DFT results

Q: What does r2SCAN shifted to the HSE06 gap give for schiavinatoite (NbBO<sub>4</sub>)?
A: The photon energy at which the direct absorption coefficient reaches 1 μm⁻¹ is 4.45 eV, the calculated blueshift of the absorption onset from the bandgap is 0.21 eV, the photon energy at which the direct absorption coefficient reaches 10 μm⁻¹ is 4.75 eV, the direct absorption coefficient at 589 nm is 0.00 per μm and the η<sub>max</sub> of an ideal 0.5 μm thick solar cell (direct transitions only) is 0.0 %.

Q: What does r²SCAN give for Ta<sub>2</sub>Ga<sub>3</sub>Al<sub>4</sub> [No. 12]?
A: The Ta 5d contribution to N(E<sub>F</sub>) in states per eV per Ta atom is 0.72, the Ga 4s contribution to N(E<sub>F</sub>) in states per eV per Ga atom is 0.032, the Ga 4p contribution to N(E<sub>F</sub>) in states per eV per Ga atom is 0.18 and the Al 3p contribution to N(E<sub>F</sub>) in states per eV per Al atom is 0.14.